Hf2CoRh [P4/mmm] by r²SCAN -> Hf-site V_zz -2.09 ×10²¹ V/m², η of the EFG at Hf 0.00, abs(C_Q) for Hf 170 MHz, frequency of the uppermost Hf NQR line 36.5 MHz, Co-site V_zz 0.57 ×10²¹ V/m², η of the EFG at Co 0.00
Cu(NO3)2 [Pmn2_1] by r²SCAN -> Cu-site V_zz -13.1 ×10²¹ V/m², η of the EFG at Cu 0.35, abs(C_Q) for Cu 69.6 MHz, frequency of the uppermost Cu NQR line 35.5 MHz
K2Ba3I8 [C2/m] by r2SCAN+rVV10 -> K-site V_zz -0.52 ×10²¹ V/m², η of the EFG at K 0.92, abs(C_Q) for K 0.765 MHz, frequency of the uppermost K NQR line 0.433 MHz
CuAu6 [R-3m] by r²SCAN -> Cu-site V_zz -0.15 ×10²¹ V/m², η of the EFG at Cu 0.00, abs(C_Q) for Cu 0.800 MHz, frequency of the uppermost Cu NQR line 0.400 MHz
Eu3VO6 [Cmc2_1] by r²SCAN -> V-site V_zz -3.76 ×10²¹ V/m², η of the EFG at V 0.05, abs(C_Q) for V 4.73 MHz, frequency of the uppermost V NQR line 1.01 MHz
ordered AgGa0.75Al0.25 [C2/m] by r²SCAN -> Al-site V_zz -1.66 ×10²¹ V/m², η of the EFG at Al 0.14, abs(C_Q) for Al 5.88 MHz, frequency of the uppermost Al NQR line 1.76 MHz
BaYSi4N7 [P6_3mc] by r²SCAN -> Ba-site V_zz -0.11 ×10²¹ V/m², η of the EFG at Ba 0.00, abs(C_Q) for Ba 0.627 MHz, frequency of the uppermost Ba NQR line 0.313 MHz, Y-site V_zz -1.40 ×10²¹ V/m², η of the EFG at Y 0.00
NiSc2SnO6 [R3] by r2SCAN+U -> Ni-site V_zz -0.149 ×10²¹ V/m², η of the EFG at Ni 0.00, abs(C_Q) for Ni 0.583 MHz, frequency of the uppermost Ni NQR line 0.292 MHz, Sn-site V_zz 2.25 ×10²¹ V/m², η of the EFG at Sn 0.00
MnF2·2H2O [C2/m] by r2SCAN+U+rVV10 -> Mn-site V_zz 3.15 ×10²¹ V/m², η of the EFG at Mn 0.76, abs(C_Q) for Mn 25.1 MHz, frequency of the uppermost Mn NQR line 6.92 MHz, O-site V_zz -14.7 ×10²¹ V/m², η of the EFG at O 0.64
Ba8RhAs3I4 [R-3m] by r2SCAN+rVV10 -> Rh-site V_zz -0.67 ×10²¹ V/m², η of the EFG at Rh 0.00, As-site V_zz 3.54 ×10²¹ V/m², η of the EFG at As 0.23, abs(C_Q) for As 26.6 MHz, frequency of the uppermost As NQR line 13.4 MHz
LaAu2Sn3 [C2/m] by r²SCAN -> La-site V_zz -4.17 ×10²¹ V/m², η of the EFG at La 0.79, abs(C_Q) for La 20.8 MHz, frequency of the uppermost La NQR line 4.16 MHz
C18H8O2S2 [P2_1/c] by r2SCAN+rVV10 -> O-site V_zz -16.7 ×10²¹ V/m², η of the EFG at O 0.09, abs(C_Q) for O 10.3 MHz, frequency of the uppermost O NQR line 3.10 MHz, S-site V_zz 13.9 ×10²¹ V/m², η of the EFG at S 0.04
AgGa5Al2 [P1] by r²SCAN -> Ag-site V_zz 2.03 ×10²¹ V/m², η of the EFG at Ag 0.38
Hf2AgZn6 [P6/mmm] by r²SCAN -> Zn-site V_zz -6.79 ×10²¹ V/m², η of the EFG at Zn 0.37, abs(C_Q) for Zn 20.0 MHz, frequency of the uppermost Zn NQR line 5.86 MHz
DyPd2Ge [Pnma] by r²SCAN -> Pd-site V_zz -5.67 ×10²¹ V/m², η of the EFG at Pd 0.52, abs(C_Q) for Pd 90.5 MHz, frequency of the uppermost Pd NQR line 25.9 MHz, Ge-site V_zz 5.25 ×10²¹ V/m², η of the EFG at Ge 0.70
NaRuO2 [C2/m] by r²SCAN -> Na-site V_zz -0.76 ×10²¹ V/m², η of the EFG at Na 0.30, abs(C_Q) for Na 1.92 MHz, frequency of the uppermost Na NQR line 0.973 MHz, Ru-site V_zz 8.73 ×10²¹ V/m², η of the EFG at Ru 0.56